- trigonal Ga$_2$Ag$_2$MgSr (space group #164): optB88-vdW unit cell volume (6 atoms) 132.4 Å³
- monoclinic SnHfS$_4$ (space group #10): r2SCAN+D3(BJ)-ATM unit cell volume (Z = 1) 138.6 Å³
- SiGa (space group Fm-3m): r²SCAN unit cell volume (8 atoms) 140.1 Å³, volume per atom 17.52 Å³
- orthorhombic Cu$_{10}$Hf$_7$ (space group #64): r²SCAN unit cell volume 1064 Å³, number of atoms in the cell 68, volume per atom 15.64 Å³
- orthorhombic WVTaN$_3$ (space group #38): GGA-PBEsol unit cell volume (Z = 2) 117.0 Å³, volume per atom 9.750 Å³
- orthorhombic Mn$_5$SiC (space group #63): r²SCAN unit cell volume 625.5 Å³, number of formula units Z 8, volume per atom 11.17 Å³
- monoclinic PtZrSSe$_3$ (space group #6): r2SCAN+D3(BJ) unit cell volume (6 atoms) 134.6 Å³
- cubic Rh$_7$Sc$_4$Ge$_6$ (space group #229): r²SCAN unit cell volume 535.8 Å³, number of formula units Z 2
- trigonal B$_4$N$_2$PAs (space group #156): TM unit cell volume (Z = 1) 73.00 Å³, volume per atom 9.125 Å³
- cubic ZrPtBa$_2$O$_6$ (space group #225): r2SCAN+rVV10 unit cell volume 549.2 Å³, number of atoms in the cell 40
- rhombohedral HfNiO$_3$ (space group #161): GGA-PBEsol unit cell volume (hexagonal axes, 30 atoms) 328.2 Å³
- orthorhombic InPt$_2$Y$_2$Lu$_3$ (space group #63): r²SCAN unit cell volume 777.9 Å³, number of atoms in the cell 32
- rhombohedral Sn$_2$Pd$_3$Ca$_2$ (space group #160): r²SCAN unit cell volume (hexagonal axes) 448.6 Å³, number of atoms in the cell 21, volume per atom 21.36 Å³
- rhombohedral AgAuBr$_6$ (space group #148): DFT-LDA unit cell volume (hexagonal axes) 611.4 Å³, number of formula units Z 3
- C12H8Br2AgN4 (space group P-1): r2SCAN+D3(BJ) unit cell volume (27 atoms) 332.3 Å³
- AgBi2S3Cl (space group P21/m): GGA-PBEsol unit cell volume (14 atoms) 315.6 Å³
- trigonal InGeO$_3$ (space group #162): r²SCAN unit cell volume 146.3 Å³, number of formula units Z 2
- hexagonal SnSe (space group #187): r²SCAN unit cell volume (Z = 1) 54.71 Å³, volume per atom 27.36 Å³
- tetragonal TiLuGe (space group #129): DFT-LDA unit cell volume 112.6 Å³, number of formula units Z 2
- monoclinic SnCu$_5$ (space group #10): GGA-PBEsol (remark: doubtful: it relaxed to a cell whose proportions differ from the given one's by over 8%) unit cell volume 77.83 Å³, number of atoms in the cell 6
- tetragonal NbTiO$_4$ (space group #113): MACE-MPA-0 (machine-learned potential) unit cell volume (12 atoms) 138.3 Å³
- A15 CoV$_3$: HSE03 unit cell volume 96.83 Å³, number of atoms in the cell 8
- BaPbHfZrO6 (space group Pmmm): SevenNet-l3i5 (machine-learned potential) unit cell volume 149.0 Å³, number of formula units Z 1, volume per atom 14.90 Å³
- Ti3Se5Te (space group P31m): BEEF-vdW unit cell volume (9 atoms) 223.4 Å³, volume per atom 24.82 Å³
- orthorhombic ThBeN$_2$ (space group #63): r²SCAN unit cell volume (Z = 4) 188.6 Å³
- Bi4GaB11S24 (space group P1): r2SCAN+rVV10 unit cell volume (40 atoms) 886.0 Å³, volume per atom 22.15 Å³
- Cs (space group Im-3m): rev-vdW-DF2 unit cell volume 206.4 Å³, number of atoms in the cell 2
- YTi2N3 (space group I4/mmm): rev-vdW-DF2 unit cell volume (Z = 2) 134.6 Å³
- Sc4AsSe4 (space group I4/m): r²SCAN unit cell volume (18 atoms) 404.5 Å³
- tetragonal InAgSiS$_4$ (space group #82): r²SCAN unit cell volume 338.9 Å³, number of formula units Z 2
- cubic InNiCuMg (space group #216): DFT-LDA unit cell volume 225.8 Å³, number of formula units Z 4
- HfAuGa (space group P-6m2): SCAN+rVV10 (remark: doubtful: it relaxed to a cell whose proportions differ from the given one's by over 8%) unit cell volume (6 atoms) 104.7 Å³, volume per atom 17.46 Å³